At the r2SCAN level, tetragonal Sc2Ir3PdSi4 (P-4m2) shows a volume of the conventional unit cell of 158.7 Å³ and a number of formula units Z of 1.
According to r2SCAN, cubic CsScSiO4 (F-43m) has a volume of the conventional unit cell of 566.4 Å³ and a number of formula units Z of 4.
According to PBEsol, tetragonal Sc3ZrSb2 (I4/mmm) has a volume of the conventional unit cell of 534.7 Å³ and a number of formula units Z of 4.
At the LDA level, trigonal HfPtS4 (P-3m1) shows a volume of the conventional unit cell of 115.1 Å³ and a number of formula units Z of 1.
At the MACE-MPA-0 (machine-learned potential) level, hexagonal NbMoCo6 (P-6m2) shows a volume of the conventional unit cell (8 atoms) of 94.98 Å³.
According to SevenNet-l3i5+D3(BJ) (machine-learned potential), monoclinic WMoS2Se2 (Pm) has a volume of the conventional unit cell of 109.7 Å³ and a number of formula units Z of 1.
According to r2SCAN, orthorhombic Cs4Br2IClF4 (Amm2) has a volume of the conventional unit cell of 755.5 Å³, a number of atoms in the cell of 24 and a volume per atom of 31.48 Å³.
According to r2SCAN, Au2In3Ga (P-4m2) has a volume of the conventional unit cell (6 atoms) of 135.4 Å³ and a volume per atom of 22.56 Å³.